Computed values

L12 PtNi3 (Pm-3m, #221) (uniaxially strained by +3% along [110]) was studied in PBEsol+DMFT, where its Sommerfeld coefficient equals 39.952 mJ/(mol K²).